DFT results

formula, symmetry, system, method, remark, result, experiment
MnCs4Sb2Br12, R-3m, -, r2SCAN+U+rVV10, -, E_f -1.4 eV per atom, -
Cu2InBS4, I-4, -, r2SCAN with spin–orbit coupling, -, thermoelectric power of the undoped crystal at 900 K with density-of-states scattering -789 μV K⁻¹, -
Pd9TiMg2, P4/mmm, -, r²SCAN, -, mean Mg Bader volume 5.4 Å3; mean Ti Bader volume 9.5 Å3; mean Pd Bader volume 17.8 Å3, -
CaCdP2O7, P-1, -, r²SCAN, -, electric field gradient (EFG) Vzz at calcium nuclei -2.43 ×10²¹ V/m²; quadrupole asymmetry parameter for calcium 0.95; absolute value of eQV_zz/h at the calcium nucleus 2.40 MHz; highest NQR transition frequency for Ca 0.463 MHz; electric field gradient (EFG) Vzz at cadmium nuclei -4.31 ×10²¹ V/m²; quadrupole asymmetry parameter for cadmium 0.13, -
PbO2 (plumbic oxide), Pnma, -, r²SCAN, -, density 9.41 g/cm3; E_hull (compound itself excluded from the hull) 93 meV per atom; atomization energy per atom 3.70 eV per atom, "PbO2 (plattnerite, P42/mnm): density = 9.375 g/cm³ (given as specific gravity); PbO2 (tetragonal, P42/mnm): cohesive energy = 3.3235 eV per atom (0 K)"
WMo3Te2Se6, P-6m2, -, r2SCAN+rVV10, -, calculated minimum direct band gap with spin-orbit coupling 0.65 eV, -
CuMg2GaS4, Pmn21, -, "the study of doping limits (r2SCAN+rVV10, against HSE06's band edges)", -, EF − EV at the p-type doping limit 0.73 eV; n-type doping limit (E_CBM − EF) 0.96 eV; doping limit (lesser of n-type and p-type) 0.73 eV, -
AuAgBaGeSe4, C2, -, HSE06 with spin–orbit coupling, -, thermoelectric power of the undoped crystal at 600 K with density-of-states scattering 215 μV K⁻¹; thermoelectric power of the undoped crystal at 900 K with density-of-states scattering 182 μV K⁻¹, -
PtMg2Sr, R3m, -, GGA-PBEsol, -, min. optical phonon freq. at Γ (imag. as negative) 75.96 cm⁻¹; ab-plane electron-phonon resistivity at 300 K 16.67 uOhm cm; ρph(300 K) along c 31.32 uOhm cm; e-ph coupling constant 0.408; electron mean free path (EMFP) at 300 K 7.677 nm, -
Ba2GeSe4, P21/m, -, r2SCAN with spin–orbit coupling, -, undoped conductivity σ divided by scattering time τ at 900 K 9.3e-05 ×10¹⁸ per Ω m s, -
TaCsB2O6, Pmn21, holes, r2SCAN with spin–orbit coupling, -, Seebeck coefficient S at T = 300 K and doping concentration 1e+18 cm⁻³ 736 μV K⁻¹; Seebeck coefficient S at T = 300 K and doping concentration 1e+19 cm⁻³ 538 μV K⁻¹; Seebeck coefficient S at T = 300 K and doping concentration 1e+20 cm⁻³ 341 μV K⁻¹; Seebeck coefficient S at T = 300 K and doping concentration 1e+21 cm⁻³ 150 μV K⁻¹, -
Sn3Pd7, C2/m, (001)-plane biaxial strain: +3%, PET-OMat-S (machine-learned potential), -, V/N 17 Å3/atom, -
Zr4Si2CN, P-3m1, (0001)-plane biaxial strain: -2.25%, HSE, -, calculated band gap 0.0 eV, -
Sr2NbWN5, Cmc21, at 300 K, r²SCAN, -, κ-weighted median phonon group velocity for transport along the least conductive direction 2.1 km s⁻¹; median relaxation time τ of the heat carriers in the most thermally resistive direction 12 ps, -
C24H26N4O4, P-1, -, r2SCAN+rVV10, -, V/N 9 Å3/atom, -
MnP-type PdSi, Pnma, dilute Ga solute, r²SCAN, it replaces Si, solution energy E_sol at solute saturation -0.18 eV; solute-induced volume change 1.0 Å³ per solute atom, -
PdUSb, P63/mmc, -, r²SCAN, -, PDOS(EF) of uranium 6d orbitals per eV per atom of U 0.43; PDOS(EF) of uranium 5f orbitals per eV per atom of U 0.53; PDOS(EF) of palladium 4d orbitals per eV per atom of Pd 0.13; PDOS(EF) of antimony 5s orbitals per eV per atom of Sb 0.005; PDOS(EF) of antimony 5p orbitals per eV per atom of Sb 0.078, -
Sn3O4 (tritin tetraoxide), P21/c, electrons, HSE06 with spin–orbit coupling, -, Seebeck coefficient S at T = 300 K and doping concentration 1e+18 cm⁻³ -493 μV K⁻¹; Seebeck coefficient S at T = 300 K and doping concentration 1e+19 cm⁻³ -297 μV K⁻¹; Seebeck coefficient S at T = 300 K and doping concentration 1e+20 cm⁻³ -120 μV K⁻¹; Seebeck coefficient S at T = 300 K and doping concentration 1e+21 cm⁻³ -25 μV K⁻¹, -
Bi3In3Se8, R-3m, -, r²SCAN, -, lattice parameter along the a axis 8.511 Å; lattice parameter c 20.45 Å; density 6.225 g/cm3; mean nearest-neighbor separation 2.767 Å; mean nearest-neighbour (NN) distance of selenium for a coordination number of 4 2.873 Å, -
LaZrBi, P4/nmm, -, MACE-MPA-0 (machine-learned potential), -, min. optical phonon freq. at Γ (imag. as negative) 49.27 cm⁻¹, -
OsThSi3, I4mm, -, r²SCAN, -, calculated band gap 0.0 eV, -
Y5SiS5, C2/m, -, r²SCAN, -, imaginary dielectric function ε2 (interband only) at 0.5 eV 2.6; imaginary dielectric function ε2 (interband only) at 0.75 eV 0.87; imaginary dielectric function ε2 (interband only) at 1 eV 2.2; imaginary dielectric function ε2 (interband only) at 1.25 eV 2.2; imaginary dielectric function ε2 (interband only) at 1.5 eV 3.1; imaginary dielectric function ε2 (interband only) at 2 eV 5.7, -
Heusler Co2MnSi, Fm-3m, -, DFT-LDA, -, magnetization M 1.2 μB per atom, saturation moment per atom = 1.27 μB (ground state)
Zn4ZrSr, P6/mmm, -, r²SCAN, -, imaginary dielectric function ε2 (interband only) at 3 eV 9.2; imaginary dielectric function ε2 (interband only) at 5 eV 6.1, -